USnN (P4/nmm); DFT (r2SCAN); ε2^inter(3 eV): 12; ε2^inter(5 eV): 7.8